Simulation summary

Q: What does r2SCAN meta-GGA give for Be₃Li₂Si [P312, no. 149]?
A: The cell volume V is 236.7 Å³ and the number of formula units Z is 3.

Task: estimate the HSE06 hybrid DFT result for FeSn₅ [I4/mcm, no. 140].
Answer: unit cell volume (24 atoms) 591.2 Å³